Calculated properties

Rb2ZrClI4Br in I4mm, no. 107 / r2SCAN / unit-cell volume 729.4 Å³ / number of atoms in the cell 18
HgMg2SeSTe in Cm, no. 8 / PET-OMat-S (machine-learned potential) / unit-cell volume (Z = 6) 1037 Å³
BaGa(BO3)F2 in P63/m / r2SCAN+rVV10 / unit-cell volume (16 atoms) 194.9 Å³ / volume per atom 12.18 Å³
Ti3VSe6 in R-3, no. 148 / r2SCAN / unit-cell volume (hexagonal axes) 618.6 Å³ / number of formula units Z 3 / volume per atom 20.62 Å³
tetragonal barium dioxide in I4/mmm, no. 139 / PBE0 / unit-cell volume (Z = 2) 99.18 Å³
1T-hafnium disulphide in P-3m1, no. 164 / LDA / unit-cell volume 62.04 Å³ / number of atoms in the cell 3 / volume per atom 20.68 Å³
C8H8ClNO6 in P-1, no. 2 / PET-MAD-S 1.6+D3(BJ) (machine-learned potential) / unit-cell volume 476.7 Å³ / number of atoms in the cell 48
SnSiAs2 in I-42d, no. 122 / LDA / unit-cell volume 371.4 Å³ / number of formula units Z 4 / volume per atom 23.22 Å³
CoNi2 in C2/m, no. 12 / MEAM (force field) / unit-cell volume 132.0 Å³ / number of formula units Z 4
CeIr2Sn2 in P4/nmm, no. 129 / r2SCAN / unit-cell volume 216.0 Å³ / number of formula units Z 2 / volume per atom 21.60 Å³
sudburyite (palladium monoantimonide) in P6_3/mmc, no. 194 / vdW-DF3-opt2 / unit-cell volume (4 atoms) 83.22 Å³ / volume per atom 20.81 Å³
Y2Cu3Al5 in Ibam, no. 72 / r2SCAN / unit-cell volume (40 atoms) 700.8 Å³ / volume per atom 17.52 Å³